{"formula": "SrBiO₃", "sg": "R3, no. 146", "xc": "DFT-r2SCAN", "conduction-band Fröhlich electron–phonon coupling constant": 4.52, "electron polaron binding energy Ep [meV]": 248, "Fröhlich coupling constant α for holes": 10.3, "mean energy of the longitudinal polar phonons [meV]": 51}
{"formula": "NaCa2Fe2N3", "sg": "Cc", "xc": "DFT-r2SCAN", "volume per atom [Å3/atom]": 14.7}
{"formula": "Ba6Ag5Ge", "sg": "Immm", "xc": "DFT-r2SCAN", "imaginary dielectric function ε2 (interband only) at 0.5 eV": 35, "imaginary dielectric function ε2 (interband only) at 0.75 eV": 26, "imaginary dielectric function ε2 (interband only) at 1 eV": 27, "imaginary dielectric function ε2 (interband only) at 1.25 eV": 16, "imaginary dielectric function ε2 (interband only) at 1.5 eV": 11, "imaginary dielectric function ε2 (interband only) at 2 eV": 7.2}
{"formula": "MgVN₂", "sg": "P2/c, no. 13", "xc": "DFT-r2SCAN", "K0 [GPa]": 194}
{"formula": "WNi₅Ir₆", "sg": "Immm, no. 71", "xc": "DFT-r2SCAN", "theoretical VBM–CBM gap [eV]": 0.00}
{"formula": "Ca2InIrO6", "sg": "P21/c", "xc": "DFT-r2SCAN", "elastic constant C44 [GPa]": 74.1, "elastic constant C55 [GPa]": 56.1, "elastic constant C66 [GPa]": 76.1, "elastic constant C15 [GPa]": -6.7, "elastic constant C25 [GPa]": 4.1, "elastic constant C35 [GPa]": 2.9}
{"formula": "MgBeTe₂", "sg": "I4̄2d, no. 122", "xc": "DFT-HSE06", "lattice contribution to the thermal conductivity at 300 K, maximum over all directions (Boltzmann transport, HSE06) [W m-1 K-1]": 16.94, "relative increase in HSE06 κph at T = 300 K with all elements monoisotopic [%]": 14.6}
{"formula": "YIr–AlP(001) interface", "xc": "r2SCAN with HSE06 band edges", "remark": "this method failed its lab check", "electron Schottky barrier [eV]": 0.37, "hole Schottky barrier [eV]": 1.88}
{"formula": "SrMgInGe₂", "sg": "I4̄m2, no. 119", "xc": "DFT-r2SCAN", "main component Vzz of the EFG tensor at Sr [×10²¹ V/m²]": 2.68, "quadrupole asymmetry parameter for strontium": 0.00, "unsigned quadrupole coupling constant (QCC) of Sr [MHz]": 19.7, "highest pure quadrupole resonance frequency of strontium [MHz]": 3.29, "main component Vzz of the EFG tensor at Mg [×10²¹ V/m²]": -0.22, "quadrupole asymmetry parameter for magnesium": 0.00}
{"formula": "SrPd₂Zn₃", "sg": "P6/mmm, no. 191", "xc": "DFT-r2SCAN", "unsigned quadrupole coupling constant (QCC) of Pd [MHz]": 19.0, "highest pure quadrupole resonance frequency of palladium [MHz]": 5.70, "main component Vzz of the EFG tensor at Zn [×10²¹ V/m²]": 7.15, "quadrupole asymmetry parameter for zinc": 0.51, "unsigned quadrupole coupling constant (QCC) of Zn [MHz]": 21.1, "highest pure quadrupole resonance frequency of zinc [MHz]": 6.04}
{"formula": "Ca5PdCu4", "sg": "P4/mmm", "xc": "DFT-PBEsol", "volume per atom [Å3/atom]": 21.3}
{"formula": "Cu₄Zr₇S₁₆", "sg": "R3m, no. 160", "xc": "DFT-HSE06", "theoretical lowest direct bandgap [eV]": 1.09, "theoretical band gap with SOC [eV]": 1.07}